Crystal, Space group, Case, Method, Calculated bandgap energy [eV]
VReSe4, Cm, P = 4 GPa, optB86b-vdW, 0.00